tetragonal Ba2 F2 O1 Se2 V2 in I4/mmm, #139 by r2SCAN+D3(BJ) (remark: not the ground state) → largest spin moment on one atom 2.346 μB